DFT results

crystal, space group, case, method, result
GaAs0.5625Sb0.4375/In0.4375Al0.5625P on GaAs(001), -, -, HSE06 + SOC, electron barrier from the first layer into the second -0.101 eV; hole barrier from the first layer into the second 1.41 eV; calculated first layer's gap 0.866 eV; calculated second layer's gap 2.18 eV
Ba2Zn4AlGaGe2, Amm2, -, PBEsol, lowest optical phonon at the zone centre (negative if imaginary) 49.25 cm⁻¹
K3Na3MnBr8, R-3m, -, HSE06, calculated band gap 4.8 eV
MnScO3, P21/c, -, r²SCAN+U, calculated least direct gap 1.08 eV
Mg2Rh2Ge, P4/mbm, -, r²SCAN, states at the Fermi level per eV per atom of its element (Rh 4d) 0.59; states at the Fermi level per eV per atom of its element (Ge 4s) 0.071; states at the Fermi level per eV per atom of its element (Ge 4p) 0.48
Sr2YS3, P-3m1, with the lattice vectors of Ca2YS3, r²SCAN, phonon-limited resistivity at 300 K 25 μΩ cm
orthorhombic Pb2MgWO6, -, -, r²SCAN, r2SCAN gap without the coupling 2.75 eV
InGaF4, C2/c, -, r²SCAN, distance to the next valence band 2.10 eV